First-principles data

| formula | space group | theory | result |
|---|---|---|---|
| RhDy2Si3 | P63/mmc | DFT (r2SCAN) | interband ε2 (0.5 eV) 31; interband ε2 (0.75 eV) 33; interband ε2 (1 eV) 24; interband ε2 (1.25 eV) 16; interband ε2 (1.5 eV) 20; interband ε2 (2 eV) 22 |
| Y2RuZn3 | R-3m | DFT (r2SCAN) | interband ε2 (3 eV) 12; interband ε2 (5 eV) 6.5 |
| Y2Cu6Al | P-3m1 | DFT (r2SCAN) | interband ε2 (0.5 eV) 104; interband ε2 (0.75 eV) 66; interband ε2 (1 eV) 48; interband ε2 (1.25 eV) 43; interband ε2 (1.5 eV) 28; interband ε2 (2 eV) 12 |
| NbNi6Cu | P-6m2 | DFT (r2SCAN) | interband ε2 (3 eV) 21; interband ε2 (5 eV) 9.3 |
| ZnRh | C2/m | DFT (r2SCAN) | interband ε2 (0.5 eV) 38; interband ε2 (0.75 eV) 41; interband ε2 (1 eV) 45; interband ε2 (1.25 eV) 38; interband ε2 (1.5 eV) 31; interband ε2 (2 eV) 28 |
| CuRuLa3 | C2/m | DFT (r2SCAN) | interband ε2 (3 eV) 14; interband ε2 (5 eV) 6.6 |
| PdIr2Ti | P4/mmm | DFT (r2SCAN) | interband ε2 (0.5 eV) 23; interband ε2 (0.75 eV) 31; interband ε2 (1 eV) 35; interband ε2 (1.25 eV) 27; interband ε2 (1.5 eV) 36; interband ε2 (2 eV) 47 |
| AuPt2Sc | P4/mmm | DFT (r2SCAN) | interband ε2 (0.5 eV) 0.02; interband ε2 (0.75 eV) 0.82; interband ε2 (1 eV) 9.7; interband ε2 (1.25 eV) 20; interband ε2 (1.5 eV) 29; interband ε2 (2 eV) 49 |
| SnLa3S2 | Immm | r2SCAN+rVV10 | interband ε2 (3 eV) 6.6; interband ε2 (5 eV) 5.5 |
| Al5Ag5Ba2 | Amm2 | DFT (r2SCAN) | interband ε2 (3 eV) 13; interband ε2 (5 eV) 4.6 |
| ZnTi2N | R-3m | DFT (r2SCAN) | interband ε2 (0.5 eV) 12; interband ε2 (0.75 eV) 27; interband ε2 (1 eV) 31; interband ε2 (1.25 eV) 32; interband ε2 (1.5 eV) 27; interband ε2 (2 eV) 22 |
| Sc4CNS2 | P2/m | DFT (r2SCAN) | interband ε2 (0.5 eV) 1.1; interband ε2 (0.75 eV) 0.31; interband ε2 (1 eV) 0.16; interband ε2 (1.25 eV) 0.20; interband ε2 (1.5 eV) 0.44; interband ε2 (2 eV) 2.0 |
| HfIr3Ga2 | P4/mmm | DFT (r2SCAN) | interband ε2 (3 eV) 13; interband ε2 (5 eV) 11 |
| Pd5BaGe3 | Cmcm | DFT (r2SCAN) | interband ε2 (3 eV) 9.8; interband ε2 (5 eV) 5.9 |
| Ir3Nb2Mg2 | R-3m | DFT (r2SCAN) | interband ε2 (0.5 eV) 45; interband ε2 (0.75 eV) 26; interband ε2 (1 eV) 18; interband ε2 (1.25 eV) 13; interband ε2 (1.5 eV) 18; interband ε2 (2 eV) 21 |
| Ir2RhZr3 | Immm | DFT (r2SCAN) | interband ε2 (3 eV) 17; interband ε2 (5 eV) 14 |